Calculated properties

compound & space group & theory & distance to the convex hull [meV/atom] & atomization energy per atom [eV per atom] & D_calc [g cm⁻³] \\
\hline
Sr2ZnH6 & #164 & r2SCAN & 60 & 2.56 & 3.99 \\